MgBeSi2P4 [I-4] | PET-OMAD-S (machine-learned potential) | cell volume V 297.2 Å³ | number of formula units Z 2 | volume per atom 18.58 Å³
MgLiAgTiSe4 [I-4] | LDA | unit cell volume (Z = 2) 380.4 Å³
CsYCdI6 [P312] | r2SCAN+rVV10 | unit cell volume 437.4 Å³ | number of atoms in the cell 9
RbKBi2O4 [C2] | PBEsol | cell volume V (16 atoms) 319.1 Å³
NaNbTe2 [P-6m2] | MACE-MPA-0 (machine-learned potential) | volume of the conventional unit cell 101.7 Å³ | number of formula units Z 1 | volume per atom 25.43 Å³
Bi4V2O11 [P1] | r²SCAN | unit cell volume 714.5 Å³ | number of atoms in the cell 51
InGa2Al2N5 [I-4m2] | r²SCAN | unit cell volume (20 atoms) 234.7 Å³
Be2PbSiAs4 [I-4] | r²SCAN | unit cell volume (Z = 2) 336.8 Å³
Pt6TlGe [I-42m] | r²SCAN | unit cell volume (16 atoms) 257.9 Å³ | volume per atom 16.12 Å³
CuIr [P4/mmm] | revPBE | cell volume (2 atoms) 27.39 Å³
LiIn [Fd-3m] | MACE-MPA-0 (machine-learned potential) | unit-cell volume (Z = 8) 325.2 Å³
Pb4Mg2Se5Te [P-3m1] | PBEsol | unit cell volume 319.3 Å³ | number of formula units Z 1